Simulation summary

Crystal; Space group; Case; Method; Result; lab value
MgAl2Te4; R-3m; -; r2SCAN+rVV10; exfoliation energy (E_exf) 13.8 meV/Å^2; -
Sr2HfTiO6; I4/m; (100) surface, 11.2 Å film; PBE; surface IP 5.99 eV; -
PdIBr; Pc, #7; -; r2SCAN+rVV10; "crystal density 6.02 g/cm3; decomposition energy (negative if stable) 31 meV atom⁻¹; cohesion energy 2.77 eV per atom"; -
LiMn3Pt2Sn3; Imm2, #44; -; r2SCAN; average volume per atom 19.8 Å³/atom; -
Sn3Si; F-43m; -; r2SCAN; formation enthalpy 0.12 eV per atom; -
Li5Ni2F12; C2; -; r2SCAN+U; formation enthalpy -2.49 eV per atom; -
MoSTe; -; free-standing 2D crystal, bilayer, parallel stacking, S over Te; PBE+D3(BJ); interlayer binding energy E_b of the two sheets 0.376 J m-2; -
LaYFe2I; P3m1; -; PBE; "maximum local magnetic moment 1.25 Bohr magnetons; saturation magnetisation μ_0M_s 0.19 T; absolute DOS spin polarization at E_F 9 %; energy advantage of parallel spin alignment over the best alternative arrangement 0.0 meV per magnetic atom"; -
PdGe2Se4; P2/m, #10; -; HSE06; calculated min. direct gap 1.66 eV; -
Ti3CdN; Pm-3m, #221; -; PBEsol; "softest optical mode frequency at q = 0 (negative if unstable) 166.1 cm⁻¹; electron-phonon interaction constant lambda 0.424; electron mean free path (EMFP) at room temperature 2.860 nm"; -
La2Be2TiO7; P-421m, #113; compare: mixture; PBEsol against the same mixture; E(compound) − E(competing-phase mixture) in PBEsol 34 meV atom⁻¹; -
Mg2SnBr6; C2/m, #12; -; PBE0@PBE; calculated VBM–CBM gap 4.08 eV; -
TbTl9; Cmmm; -; r2SCAN; average volume per atom 28.7 Å³/atom; -
BiSbTe3; P21/m; sheet, 1 layer; PBE+D3(BJ); cleaving energy 0.46 J m-2; -
NaCoCr2O8; C2/m, #12; -; r2SCAN; net spin moment 0.00 μ_B/atom; -
AlF3·3H2O; Pc, #7; -; r2SCAN+rVV10; calculated min. direct gap 7.37 eV; -
Ba3ZnO4; R3m; -; r2SCAN; ε_s 19.5; -
CoF2; P42/mnm; double counting: following, kelvin: 1200; PBEsol+DMFT at 1200 K, paramagnetic; "paramagnetic DMFT band gap 5.5 eV; max. long-lived local moment m_z (DMFT, PM phase) 2.9 Bohr magnetons; maximum root-mean-square z component of the instantaneous local moment in DMFT 2.95 Bohr magnetons"; -
Y2ReIr3B4; C2, #5; -; PBE; "crystal density 10.99 g/cm3; decomposition energy (negative if stable) 34 meV atom⁻¹; cohesion energy 6.96 eV per atom; electronic density of states at the Fermi level N(E_F) 0.24 per eV per atom"; -
Y2MnCo3; R-3m, #166; -; r2SCAN; formation enthalpy -0.09 eV per atom; -
Fe2O3; P1; -; r2SCAN+U; "saturation magnetisation μ_0M_s 0.00 T; energy advantage of parallel spin alignment over the best alternative arrangement -211.5 meV per magnetic atom"; Fe2O3 (cubic spinel, Fd-3m): saturation magnetisation = 0.503 T (approximate, acicular particles)
TaVN2; P-6m2, #187; -; r2SCAN; average volume per atom 9.7 Å³/atom; -
LaCF; C2/m, #12; -; r2SCAN+rVV10; "crystal density 5.74 g/cm3; cohesion energy 6.52 eV per atom; electronic density of states at the Fermi level N(E_F) 0.27 per eV per atom"; -
double perovskite Cs2NaScF6; -; -; r2SCAN; "crystal density 4.33 g/cm3; decomposition energy (negative if stable) -49 meV atom⁻¹; cohesion energy 4.76 eV per atom"; -
HfSiC2; P-4m2, #115; (001) plane strained biaxially by +0.75%; LAK; average volume per atom 13.4 Å³/atom; -
Ti2GaC MAX phase; P63/mmc; -; r2SCAN; incompressibility 151 GPa; -
Hg2PtF6; R-3, #148; -; HSE06; calculated VBM–CBM gap 3.88 eV; -
cesium tetrathiomolybdate; Pnma, #62; -; r2SCAN+rVV10; formation enthalpy -1.19 eV per atom; -
KTlAu2I4; I422, #97; -; r2SCAN+rVV10; "crystal density 6.44 g/cm3; decomposition energy (negative if stable) 52 meV atom⁻¹; cohesion energy 2.67 eV per atom"; -
GaIn2P3; P3m1; -; PBE; formation enthalpy -0.28 eV per atom; -
TiRu; Pm-3m, #221; lattice parameters set to HfRu values; r2SCAN; "electron-phonon interaction constant lambda 0.150; electron mean free path (EMFP) at room temperature 25.60 nm"; -
AgPb7I16; C2/m, #12; -; rev-vdW-DF2; "crystal density 6.01 g/cm3; decomposition energy (negative if stable) 20 meV atom⁻¹"; -